First-principles data

When monoclinic Ca2Ta2O7 (calcium pyrotantalate) [P2_1] is calculated with r2SCAN meta-GGA, the Bader partial charge averaged over Ca sites is 1.63 e, the Bader partial charge averaged over Ta sites is 2.99 e and the Bader partial charge averaged over O sites is -1.32 e. When Y3Pd20Ge6 [Fm-3m] is calculated with r2SCAN meta-GGA, the Bader partial charge averaged over Y sites is 1.84 e, the Bader partial charge averaged over Pd sites is -0.41 e and the Bader partial charge averaged over Ge sites is 0.43 e.